Computed values

compound	symmetry	theory	remark	calculated E_g [eV]	measured
δ-dithulium trisulfide	-	HSE	4f levels left out	2.3	Tm2S3 (cubic): band gap 2.43 eV
HfZr₂Pd₄As₄	Pm	r²SCAN	-	0.0	-
LiNd₂HO₃	Immm	HSE	4f levels left out	3.1	-
K2NiF4-type calcium orthosilicate	-	ωB97X	-	11.3	-